Task: estimate the DFT (r2SCAN) result for Cs2PtF5 in P4/mmm, tetragonal.
Answer: energy above hull 68 meV/atom, cohesive energy 3.75 eV/atom and density 5.17 g/cm³

Q: What does DFT (r2SCAN) give for La2TaO4Cl3 in Pmmn, orthorhombic?
A: The energy above hull is 7 meV/atom, the cohesive energy is 6.34 eV/atom, the density is 5.59 g/cm³ and the formation energy with spin-orbit coupling is -3.235 eV/atom.

Task: estimate the r2SCAN+rVV10 result for AgScP2Se6 in P-31c, trigonal.
Answer: energy above hull 0.0 meV/atom, cohesive energy 3.70 eV/atom and density 4.71 g/cm³

Q: What does r2SCAN+rVV10 give for KPbSCl in R3m, rhombohedral?
A: The energy above hull is 76 meV/atom, the cohesive energy is 3.51 eV/atom, the density is 4.53 g/cm³ and the formation energy with spin-orbit coupling is -1.344 eV/atom.